Computed values

When La2Ni3P4 [P-4m2] is calculated with r2SCAN meta-GGA, the lanthanum 5d density of states at the Fermi energy per eV per lanthanum atom is 0.27, the lanthanum 4f density of states at the Fermi energy per eV per lanthanum atom is 0.088, the nickel 3d density of states at the Fermi energy per eV per nickel atom is 0.52 and the phosphorus 3p density of states at the Fermi energy per eV per phosphorus atom is 0.24. When NbTi2Si2 [#127] is calculated with r2SCAN meta-GGA, the titanium 3d density of states at the Fermi energy per eV per titanium atom is 0.65, the niobium 4d density of states at the Fermi energy per eV per niobium atom is 0.54 and the silicon 3p density of states at the Fermi energy per eV per silicon atom is 0.094. When YSnS [P4/nmm] is calculated with r2SCAN meta-GGA, the yttrium 4d density of states at the Fermi energy per eV per yttrium atom is 0.51, the tin 5s density of states at the Fermi energy per eV per tin atom is 0.038, the tin 5p density of states at the Fermi energy per eV per tin atom is 0.45 and the sulfur 3p density of states at the Fermi energy per eV per sulfur atom is 0.057. When GaIn2Ir2NiTi3 [#38] is calculated with r2SCAN meta-GGA, the titanium 3d density of states at the Fermi energy per eV per titanium atom is 0.37, the nickel 3d density of states at the Fermi energy per eV per nickel atom is 0.22, the iridium 5d density of states at the Fermi energy per eV per iridium atom is 0.082, the indium 5s density of states at the Fermi energy per eV per indium atom is 0.007, the indium 5p density of states at the Fermi energy per eV per indium atom is 0.11 and the gallium 4s density of states at the Fermi energy per eV per gallium atom is 0.008. We ran r2SCAN meta-GGA on Sr2Zn5Sn3 [P4mm] and found that its strontium 4d density of states at the Fermi energy per eV per strontium atom is 0.30, its zinc 3d density of states at the Fermi energy per eV per zinc atom is 0.008, its tin 5s density of states at the Fermi energy per eV per tin atom is 0.021 and its tin 5p density of states at the Fermi energy per eV per tin atom is 0.35. When ordered BaMg0.5Zn2.5 [#1] is calculated with r2SCAN meta-GGA, the barium 5d density of states at the Fermi energy per eV per barium atom is 0.86 and the zinc 3d density of states at the Fermi energy per eV per zinc atom is 0.006. We ran r2SCAN meta-GGA on IrRhMg6 [#25] and found that its rhodium 4d density of states at the Fermi energy per eV per rhodium atom is 0.47 and its iridium 5d density of states at the Fermi energy per eV per iridium atom is 0.50. We ran r2SCAN meta-GGA on MoMnCo21B6 [F-43m] and found that its molybdenum 4d density of states at the Fermi energy per eV per molybdenum atom is 0.43, its manganese 3d density of states at the Fermi energy per eV per manganese atom is 0.33, its cobalt 3d density of states at the Fermi energy per eV per cobalt atom is 0.80 and its boron 2p density of states at the Fermi energy per eV per boron atom is 0.14. We ran r2SCAN meta-GGA on Al2GaNi5 [#139] and found that its nickel 3d density of states at the Fermi energy per eV per nickel atom is 0.71, its gallium 4s density of states at the Fermi energy per eV per gallium atom is 0.053, its gallium 4p density of states at the Fermi energy per eV per gallium atom is 0.34 and its aluminum 3p density of states at the Fermi energy per eV per aluminum atom is 0.24. When Sc2ZrFe9 [R-3m] is calculated with r2SCAN meta-GGA, the scandium 3d density of states at the Fermi energy per eV per scandium atom is 0.34, the zirconium 4d density of states at the Fermi energy per eV per zirconium atom is 0.38 and the iron 3d density of states at the Fermi energy per eV per iron atom is 0.45. When Zn5Am [#191] is calculated with r2SCAN meta-GGA, the americium 6d density of states at the Fermi energy per eV per americium atom is 0.64, the americium 5f density of states at the Fermi energy per eV per americium atom is 0.71 and the zinc 3d density of states at the Fermi energy per eV per zinc atom is 0.007. We ran r2SCAN meta-GGA on AlPt14Pd [#38] and found that its palladium 4d density of states at the Fermi energy per eV per palladium atom is 1.36, its platinum 5d density of states at the Fermi energy per eV per platinum atom is 1.56 and its aluminum 3p density of states at the Fermi energy per eV per aluminum atom is 0.15. We ran r2SCAN+rVV10 on LaLiKTe4 [#129] and found that its lanthanum 5d density of states at the Fermi energy per eV per lanthanum atom is 0.028, its lanthanum 4f density of states at the Fermi energy per eV per lanthanum atom is 0.026, its tellurium 5s density of states at the Fermi energy per eV per tellurium atom is 0.010 and its tellurium 5p density of states at the Fermi energy per eV per tellurium atom is 0.46. We ran r2SCAN meta-GGA on Zn3CoSr [#221] and found that its strontium 4d density of states at the Fermi energy per eV per strontium atom is 0.68, its cobalt 3d density of states at the Fermi energy per eV per cobalt atom is 0.64 and its zinc 3d density of states at the Fermi energy per eV per zinc atom is 0.012. When GaLu3Se2 [#71] is calculated with r2SCAN meta-GGA, the lutetium 5d density of states at the Fermi energy per eV per lutetium atom is 0.24, the lutetium 4f density of states at the Fermi energy per eV per lutetium atom is 0.001, the gallium 4s density of states at the Fermi energy per eV per gallium atom is 0.003, the gallium 4p density of states at the Fermi energy per eV per gallium atom is 0.22 and the selenium 4p density of states at the Fermi energy per eV per selenium atom is 0.030. When Rb2SrTlSb2 [Pmc21] is calculated with r2SCAN+rVV10, the strontium 4d density of states at the Fermi energy per eV per strontium atom is 0.068, the thallium 6s density of states at the Fermi energy per eV per thallium atom is 0.20, the thallium 6p density of states at the Fermi energy per eV per thallium atom is 0.089, the antimony 5s density of states at the Fermi energy per eV per antimony atom is 0.015 and the antimony 5p density of states at the Fermi energy per eV per antimony atom is 0.23. When InRuNi2C [#123] is calculated with r2SCAN meta-GGA, the nickel 3d density of states at the Fermi energy per eV per nickel atom is 0.49, the ruthenium 4d density of states at the Fermi energy per eV per ruthenium atom is 0.83, the indium 5s density of states at the Fermi energy per eV per indium atom is 0.008, the indium 5p density of states at the Fermi energy per eV per indium atom is 0.19 and the carbon 2p density of states at the Fermi energy per eV per carbon atom is 0.24. When ScBa2GeO6 [#225] is calculated with r2SCAN meta-GGA, the barium 5d density of states at the Fermi energy per eV per barium atom is 0.043, the scandium 3d density of states at the Fermi energy per eV per scandium atom is 0.024, the germanium 4s density of states at the Fermi energy per eV per germanium atom is 0.00, the germanium 4p density of states at the Fermi energy per eV per germanium atom is 0.010 and the oxygen 2p density of states at the Fermi energy per eV per oxygen atom is 0.78. We ran r2SCAN meta-GGA on Zn5AgCa6 [#65] and found that its calcium 3d density of states at the Fermi energy per eV per calcium atom is 0.64, its silver 4d density of states at the Fermi energy per eV per silver atom is 0.034 and its zinc 3d density of states at the Fermi energy per eV per zinc atom is 0.005. We ran r2SCAN meta-GGA on PdGe [#194] and found that its palladium 4d density of states at the Fermi energy per eV per palladium atom is 0.23, its germanium 4s density of states at the Fermi energy per eV per germanium atom is 0.078 and its germanium 4p density of states at the Fermi energy per eV per germanium atom is 0.44. When MnMg14Sb [#187] is calculated with r2SCAN meta-GGA, the manganese 3d density of states at the Fermi energy per eV per manganese atom is 0.72, the antimony 5s density of states at the Fermi energy per eV per antimony atom is 0.013 and the antimony 5p density of states at the Fermi energy per eV per antimony atom is 0.38. When AuPt4La2Ge3 [#115] is calculated with r2SCAN meta-GGA, the lanthanum 5d density of states at the Fermi energy per eV per lanthanum atom is 0.56, the lanthanum 4f density of states at the Fermi energy per eV per lanthanum atom is 0.072, the platinum 5d density of states at the Fermi energy per eV per platinum atom is 0.32, the gold 5d density of states at the Fermi energy per eV per gold atom is 0.12, the germanium 4s density of states at the Fermi energy per eV per germanium atom is 0.035 and the germanium 4p density of states at the Fermi energy per eV per germanium atom is 0.44. We ran r2SCAN meta-GGA on ordered Ba2.5Ca0.5Mg2 [#123] and found that its barium 5d density of states at the Fermi energy per eV per barium atom is 1.07 and its calcium 3d density of states at the Fermi energy per eV per calcium atom is 0.56. We ran r2SCAN meta-GGA on ZrNiIr [P63/mmc] and found that its zirconium 4d density of states at the Fermi energy per eV per zirconium atom is 0.34, its nickel 3d density of states at the Fermi energy per eV per nickel atom is 0.47 and its iridium 5d density of states at the Fermi energy per eV per iridium atom is 0.50. When Cr5V5P6 [#38] is calculated with r2SCAN meta-GGA, the vanadium 3d density of states at the Fermi energy per eV per vanadium atom is 0.96, the chromium 3d density of states at the Fermi energy per eV per chromium atom is 0.87 and the phosphorus 3p density of states at the Fermi energy per eV per phosphorus atom is 0.070. We ran r2SCAN meta-GGA on AlCr2V6 [#12] and found that its vanadium 3d density of states at the Fermi energy per eV per vanadium atom is 0.81, its chromium 3d density of states at the Fermi energy per eV per chromium atom is 0.66 and its aluminum 3p density of states at the Fermi energy per eV per aluminum atom is 0.37. We ran r2SCAN meta-GGA on Bi2Pd9Sb [#123] and found that its palladium 4d density of states at the Fermi energy per eV per palladium atom is 0.72, its bismuth 6s density of states at the Fermi energy per eV per bismuth atom is 0.066, its bismuth 6p density of states at the Fermi energy per eV per bismuth atom is 1.16, its antimony 5s density of states at the Fermi energy per eV per antimony atom is 0.057 and its antimony 5p density of states at the Fermi energy per eV per antimony atom is 1.06. When Ag2AuZn6 [C2/m] is calculated with r2SCAN meta-GGA, the silver 4d density of states at the Fermi energy per eV per silver atom is 0.033, the gold 5d density of states at the Fermi energy per eV per gold atom is 0.054 and the zinc 3d density of states at the Fermi energy per eV per zinc atom is 0.005. When La2Ir3CuSi4 [P-4m2] is calculated with r2SCAN meta-GGA, the lanthanum 5d density of states at the Fermi energy per eV per lanthanum atom is 0.66, the lanthanum 4f density of states at the Fermi energy per eV per lanthanum atom is 0.083, the iridium 5d density of states at the Fermi energy per eV per iridium atom is 0.50, the copper 3d density of states at the Fermi energy per eV per copper atom is 0.12 and the silicon 3p density of states at the Fermi energy per eV per silicon atom is 0.40. When Au3Ag8 [#12] is calculated with r2SCAN meta-GGA, the silver 4d density of states at the Fermi energy per eV per silver atom is 0.042 and the gold 5d density of states at the Fermi energy per eV per gold atom is 0.064. When Sn4PtRuCa2 [#38] is calculated with r2SCAN meta-GGA, the calcium 3d density of states at the Fermi energy per eV per calcium atom is 0.25, the ruthenium 4d density of states at the Fermi energy per eV per ruthenium atom is 0.72, the platinum 5d density of states at the Fermi energy per eV per platinum atom is 0.15, the tin 5s density of states at the Fermi energy per eV per tin atom is 0.041 and the tin 5p density of states at the Fermi energy per eV per tin atom is 0.28. When AlCr5V4 [#123] is calculated with r2SCAN meta-GGA, the vanadium 3d density of states at the Fermi energy per eV per vanadium atom is 0.96, the chromium 3d density of states at the Fermi energy per eV per chromium atom is 0.57 and the aluminum 3p density of states at the Fermi energy per eV per aluminum atom is 0.22.